{"compound": "SnCdAg2SeS3", "space_group": "Cm", "system": "sulfur vacancy, 4b position, fractional coordinates 0.37, 0.26, 0.24", "method": "r2SCAN+rVV10 with HSE06 band edges", "remark": "further charges may be stable", "ZPL for capture of a valence-band hole (initial charge state +1) [eV]": 0.62, "structural relaxation energy after a defect of charge +1 captures a hole [eV]": 0.20, "mean phonon energy of the q → q + 1 hole-capture transition with q = +1 [meV]": 19, "lower bound on the HR factor for hole capture at charge +1": 10.4, "classical barrier for nonradiative hole capture in charge state +1 [eV]": 0.22, "luminescence band maximum for radiative capture of a hole by the defect with charge +1 [eV]": 0.42}
{"compound": "β-silicon nitride", "space_group": "P6_3/m", "system": "palladium at the silicon position", "method": "DD-RSH-CAM", "ZPL position for electron capture by a center of charge -1 [eV]": 4.02, "PL peak position for radiative electron capture by the -1 charge state [eV]": 2.94, "emission FWHM at 300 K for electron capture in charge state -1 [eV]": 0.73}
{"compound": "Sr3Ge2B6O16", "space_group": "P-1", "system": "lithium at the strontium position, on the 1a site, fractional coordinates 0, 0, 0", "method": "r2SCAN with HSE06 band edges", "remark": "further charges may be stable", "ZPL position for electron capture by a center of charge 0 [eV]": 4.67, "lattice reorganization energy λ (e⁻ capture, initial q = 0) [eV]": 1.54, "average phonon energy ⟨ħω⟩ for electron trapping at a defect of charge 0 [meV]": 88, "classical electron capture barrier ΔEb (initial charge 0) [eV]": 1.59, "PL peak position for radiative electron capture by the 0 charge state [eV]": 3.13, "emission FWHM at 300 K for electron capture in charge state 0 [eV]": 0.90}
{"compound": "AgGaSiSe4", "space_group": "I-4", "system": "P on Si's site", "method": "r2SCAN+rVV10 with HSE06 band edges", "ZPL for capture of a valence-band hole (initial charge state 0) [eV]": 1.58, "structural relaxation energy after a defect of charge 0 captures a hole [eV]": 0.49, "mean phonon energy of the q → q + 1 hole-capture transition with q = 0 [meV]": 20, "lower bound on the HR factor for hole capture at charge 0": 24.7, "classical barrier for nonradiative hole capture in charge state 0 [eV]": 0.60, "luminescence band maximum for radiative capture of a hole by the defect with charge 0 [eV]": 1.09}
{"compound": "wurtzite indium phosphide", "system": "native indium interstitial", "method": "r2SCAN+rVV10 with HSE06 band edges", "ZPL position for electron capture by a center of charge +2 [eV]": 1.23, "lattice reorganization energy λ (e⁻ capture, initial q = +2) [eV]": 0.12, "average phonon energy ⟨ħω⟩ for electron trapping at a defect of charge +2 [meV]": 31, "lower limit of the Huang-Rhys parameter for electron capture at q = +2": 4.0, "classical electron capture barrier ΔEb (initial charge +2) [eV]": 2.45, "PL peak position for radiative electron capture by the +2 charge state [eV]": 1.10}
{"compound": "maricite-type VMgAgO4", "system": "vanadium vacancy", "method": "r2SCAN with HSE06 band edges", "remark": "further charges may be stable", "ZPL position for electron capture by a center of charge -1 [eV]": 1.99, "lattice reorganization energy λ (e⁻ capture, initial q = -1) [eV]": 0.44, "average phonon energy ⟨ħω⟩ for electron trapping at a defect of charge -1 [meV]": 52, "lower limit of the Huang-Rhys parameter for electron capture at q = -1": 8.4}
{"compound": "BaHfSi3O9", "space_group": "P-6c2", "system": "Ba vacancy", "method": "r2SCAN with HSE06 band edges", "remark": "further charges may be stable", "ZPL position for electron capture by a center of charge -1 [eV]": 4.67, "lattice reorganization energy λ (e⁻ capture, initial q = -1) [eV]": 1.62, "average phonon energy ⟨ħω⟩ for electron trapping at a defect of charge -1 [meV]": 72, "lower limit of the Huang-Rhys parameter for electron capture at q = -1": 22.5, "classical electron capture barrier ΔEb (initial charge -1) [eV]": 1.45, "PL peak position for radiative electron capture by the -1 charge state [eV]": 3.06}
{"compound": "cation-ordered rock salt lithium orthoniobate", "system": "interstitial hydrogen atom", "method": "DD-RSH-CAM", "ZPL for capture of a valence-band hole (initial charge state 0) [eV]": 5.63, "structural relaxation energy after a defect of charge 0 captures a hole [eV]": 1.48, "luminescence band maximum for radiative capture of a hole by the defect with charge 0 [eV]": 4.15, "emission linewidth at 300 K for hole capture by the 0 charge state [eV]": 0.84}